Calculated properties

At the r2SCAN+rVV10 level, Cu<sub>3</sub>InTe<sub>4</sub>Ti in P2<sub>1</sub>/m shows a formation energy per atom of -0.30 eV atom⁻¹.
According to MACE-MPA-0 (machine-learned potential), TaW<sub>3</sub> in P4/mmm has a formation energy per atom of -0.08 eV atom⁻¹.
According to r2SCAN+U, CoO<sub>14</sub>S<sub>2</sub>Te<sub>2</sub>Yb<sub>2</sub> in P-1 has a formation energy per atom of -2.02 eV atom⁻¹.
At the DFT (r2SCAN) level, CoNbRu in P6<sub>3</sub>/mmc shows a formation energy per atom of -0.17 eV atom⁻¹.
At the hybrid DFT (HSE06) level, BaNNa in I4mm shows a formation energy per atom of 0.40 eV atom⁻¹.
At the r2SCAN+rVV10 level, K<sub>3</sub>Pa<sub>3</sub>PuSe<sub>8</sub> in R-3m shows a formation energy per atom of -1.64 eV atom⁻¹.
According to r2SCAN+rVV10, Bi<sub>4</sub>In<sub>3</sub>Mg<sub>4</sub> in Immm has a formation energy per atom of -0.12 eV atom⁻¹.
According to DFT (r2SCAN), Co<sub>2</sub>Pt in I4/mmm has a formation energy per atom of -0.06 eV atom⁻¹.
According to DFT (r2SCAN), Gd<sub>3</sub>N<sub>6</sub>Ta<sub>2</sub> in I4/mmm has a formation energy per atom of -1.57 eV atom⁻¹.
At the DFT (PBEsol) level, BeHg<sub>2</sub>SeTe<sub>2</sub> in P3m1 shows a formation energy per atom of -0.15 eV atom⁻¹.
According to DFT (r2SCAN), GeTa in Fm-3m has a formation energy per atom of 0.08 eV atom⁻¹.
At the DFT (r2SCAN) level, Sr2Ni4Ga3Sn in P-4m2 shows a formation energy per atom of -0.38 eV atom⁻¹.